[r2SCAN+rVV10] NaAuTe (space group R-3c): unit cell volume (hexagonal axes) = 1538 Å³, number of formula units Z = 18, volume per atom = 28.49 Å³
[GGA-PBEsol] hexagonal CrSi2: cell volume V = 104.3 Å³, number of formula units Z = 3, volume per atom = 11.59 Å³